CsBa2PI2 (space group P-6m2) / LAK / cell volume V (Z = 1): 273.0 Å³